DFT (r2SCAN) run on NpYH₄ (space group P4/mmm) (remark: doubtful: the cells may be in different spin or electronic states, so their differences needn't come from the stated change) finished: unit cell volume (Z = 1) = 71.59 Å³
PET-MAD-S 1.6 (machine-learned potential) run on ZnLa₂Ca (space group P4mm) finished: unit cell volume (Z = 1) = 126.9 Å³